DFT results

Calculations on Al2CoFe (space group P4/mmm, tetragonal) with r²SCAN yield a unscreened plasma energy of free electrons of 2.82 eV, a least unscreened plasma energy over polarisations of 2.71 eV, a lowest plasmon of 19.47 eV, a sunlight absorbed by an opaque piece of 48 %, a daylight through a 10 nm film of 27 % and a width of hyperbolic range of 0.00 eV.
Calculations on IrY (space group Pnma, orthorhombic) with r²SCAN yield a unscreened plasma energy of free electrons of 1.98 eV, a least unscreened plasma energy over polarisations of 1.24 eV, a lowest plasmon of 9.68 eV, a sunlight absorbed by an opaque piece of 42 %, a daylight through a 10 nm film of 19 % and a width of hyperbolic range of 0.00 eV.
With r²SCAN, we obtain for LaIrSi3 (space group I4mm) a unscreened plasma energy of free electrons of 4.07 eV, a lowest plasmon of 16.12 eV, a plasmonic quality −ε1/ε2 at 633 nm of 0.07, a sunlight absorbed by an opaque piece of 45 %, a daylight through a 10 nm film of 25 % and a width of hyperbolic range of 0.00 eV.
Calculations on SnNiSr (space group C2/m, monoclinic) with r²SCAN yield a unscreened plasma energy of free electrons of 3.21 eV, a least unscreened plasma energy over polarisations of 2.10 eV, a lowest plasmon of 11.84 eV, a plasmonic quality −ε1/ε2 at 633 nm of 0.13, a sunlight absorbed by an opaque piece of 48 % and a daylight through a 10 nm film of 41 %.